Computed values

[GGA-PBEsol] TiPtPd2 (P4/mmm): lowest zone-centre optic mode frequency (negative when imaginary) = 123.7 1/cm, 300 K lattice-scattering resistivity in the basal plane = 10.38 μΩ cm, phonon-induced electrical resistivity in the c direction at room temperature = 10.21 μΩ cm, electron-phonon coupling constant λ = 0.063, average distance an electron travels between collisions at room temperature = 54.36 nm
[r²SCAN] As3 S2 Sc6 Se1 (C2/m) (remark: metallic, and in good metals electrons carry most of the heat): ratio of bulk to shear moduli (K/G) = 1.48, longitudinal sound velocity = 6.27 km/s, transverse wave speed cT = 3.74 km/s, average elastic wave velocity vm = 4.14 km/s, Debye temperature = 457 K, κph,min = 1.1 W m-1 K-1
[r²SCAN+rVV10] BaLa2S4 (Pnma): me*[010] = 0.63 m₀, effective electron mass in the c direction = 0.64 m₀, electron effective mass along a = 0.88 m₀
[HSE] Heusler LiRh₂Si: lowest zone-centre optic mode frequency (negative when imaginary) = 241.7 1/cm
[HSE06+SOC] Ga2 Sr1 Te4 (Cccm): intrinsic σ/τ along the a axis at 600 K = 0.0012 ×10¹⁸ per Ω m s, intrinsic σ/τ along the a axis at 900 K = 0.033 ×10¹⁸ per Ω m s, relaxation-time-normalized electrical conductivity of the undoped crystal parallel to the b axis at 600 K = 0.00077 ×10¹⁸ per Ω m s, relaxation-time-normalized electrical conductivity of the undoped crystal parallel to the b axis at 900 K = 0.024 ×10¹⁸ per Ω m s, intrinsic σ/τ along c at 600 K = 0.00072 ×10¹⁸ per Ω m s, intrinsic σ/τ along c at 900 K = 0.023 ×10¹⁸ per Ω m s
[MACE-MPA-0 (machine-learned potential)] Ta1 Ti1 W6 (P4/mmm): lowest zone-centre optic mode frequency (negative when imaginary) = 127.4 1/cm
[r²SCAN] TbCuB5O10 (Ibam): maximum phonon frequency = 1538 1/cm, highest zone-centre LO frequency = 1523 1/cm, phonon band center = 604 1/cm, Debye temperature θD from the average phonon frequency = 1159 K, largest phonon DOS gap = 121 1/cm, phonon zero-point energy EZP = 112.4 meV atom⁻¹
[r²SCAN+rVV10] Bi5 Ca1 Y4 (Immm), (010) face, terminated by Bi5 Ca1 Y4 over Bi5 Ca1 Y4: Δz of surface Ca (positive away from the slab center) = 0.09 angstrom, Δz of surface Bi (positive away from the slab center) = 0.16 angstrom